Calculated properties

crystal & symmetry & method & result \\
\hline
MnCuP & P-62m & PBE & unit cell volume (9 atoms) 115.6 Å³; volume per atom 12.85 Å³ \\
LaRu2Si2 & P4/nmm & r2SCAN & unit cell volume (Z = 2) 176.2 Å³ \\
tetragonal Mg$_{2}$SnGeN$_{4}$ & I$\bar{4}$ & PET-MAD-S 1.6 (machine-learned potential) & unit cell volume 205.7 Å³; number of formula units Z 2 \\
monoclinic Ba$_{3}$Sm$_{4}$O$_{9}$ & C2/m & r2SCANh & unit cell volume (32 atoms) 555.8 Å³ \\
tetragonal Pb$_{2}$ZrTaO$_{6}$ & P4/mmm & r2SCAN & unit cell volume 139.1 Å³; number of formula units Z 1 \\
HfPtZn2 & F-43m & r2SCAN & unit cell volume 254.1 Å³; number of atoms in the cell 16 \\
orthorhombic Y$_{6}$CoSn$_{2}$ & Imm2 & r2SCAN & unit cell volume (Z = 4) 991.4 Å³ \\
rhombohedral Y$_{2}$IrNi$_{3}$ & R$\bar{3}$m & HISS+SOC & unit cell volume (hexagonal axes) 281.7 Å³; number of atoms in the cell 18; volume per atom 15.65 Å³ \\
Ti3Ru2Cu & P4/mmm & SevenNet-0 (machine-learned potential) & unit cell volume (Z = 1) 87.93 Å³; volume per atom 14.65 Å³ \\
cubic Zr$_{4}$Ir$_{3}$RhPt$_{4}$Zn$_{4}$ & P$\bar{4}$3m & r2SCAN & unit cell volume (Z = 1) 257.7 Å³ \\
orthorhombic Hf$_{2}$VN$_{3}$ & Immm & r2SCAN & unit cell volume (Z = 2) 132.4 Å³; volume per atom 11.04 Å³ \\
ZnZr6N4 & Cmcm & r2SCAN & unit cell volume (44 atoms) 628.3 Å³ \\
tetragonal Cd$_{3}$Ag$_{2}$Cu$_{7}$ & P$\bar{4}$m2 & PET-OMat-S (machine-learned potential) & unit cell volume (12 atoms) 180.8 Å³ \\
Ge3Si5 & Pm & GFN1-xTB (tight binding) & unit cell volume (16 atoms) 364.6 Å³ \\
orthorhombic TiPdZn & Ama2 & r2SCAN & unit cell volume (12 atoms) 178.4 Å³ \\
wurtzite InN & P63mc & MACE-MPA-0+D3(BJ) (machine-learned potential) & unit cell volume 63.24 Å³; number of formula units Z 2 \\
rhombohedral ScLaBiRuO$_{6}$ & R3 & CHGNet 0.3.0 (machine-learned potential) & unit cell volume (hexagonal axes, Z = 3) 399.1 Å³ \\
rhombohedral Tl$_{2}$O & R$\bar{3}$m & LDA & unit cell volume (hexagonal axes) 387.7 Å³; number of atoms in the cell 18 \\
RbGaSb2 & P42/ncm & r2SCAN+rVV10 & unit cell volume (Z = 4) 564.8 Å³; volume per atom 35.30 Å³ \\
MgBe2As2 & P-3m1 & PET-OMat-S+D3(BJ) (machine-learned potential) & unit cell volume 76.99 Å³; number of atoms in the cell 5; volume per atom 15.40 Å³ \\
rhombohedral CaMg$_{3}$C$_{4}$N$_{8}$ & R$\bar{3}$m & PET-OMAD-S (machine-learned potential) & unit cell volume (hexagonal axes) 558.3 Å³; number of formula units Z 3 \\
Hf2Zr2CN3 & R-3m & r2SCAN & unit cell volume (hexagonal axes) 290.4 Å³; number of atoms in the cell 24 \\
rhombohedral BaCdF$_{4}$ & R$\bar{3}$m & PBEsol & unit cell volume (hexagonal axes, Z = 3) 290.0 Å³; volume per atom 16.11 Å³ \\
cubic FeRu$_{7}$ & Fm$\bar{3}$m & PBEsol & unit cell volume (Z = 4) 418.0 Å³; volume per atom 13.06 Å³ \\
orthorhombic Sr$_{2}$Cu & Pnma & PBEsol & unit cell volume 432.3 Å³; number of formula units Z 4; volume per atom 36.03 Å³ \\
tetragonal Rb$_{2}$CaBr$_{2}$I$_{2}$ & I4/mmm & PBEsol & unit cell volume 570.3 Å³; number of formula units Z 2; volume per atom 40.73 Å³ \\
monoclinic CuSe$_{2}$O$_{5}$ & C2/c & r2SCAN & unit cell volume (Z = 4) 503.4 Å³ \\
KTlI2 & R3m & WC & unit cell volume (hexagonal axes, Z = 3) 497.8 Å³ \\
cubic V$_{7}$Ag & Im$\bar{3}$m & r2SCAN+SOC & unit cell volume (Z = 2) 218.5 Å³ \\
LiZr3Rh2N & Fd-3m & r2SCAN & unit cell volume (Z = 16) 1714 Å³ \\
TiWCo5Pt & Pmm2 & PBEsol & unit cell volume (8 atoms) 93.92 Å³ \\
tetragonal In$_{2}$Se$_{3}$ & I4$_{1}$md & r2SCAN+rVV10 & unit cell volume 664.0 Å³; number of formula units Z 4; volume per atom 33.20 Å³ \\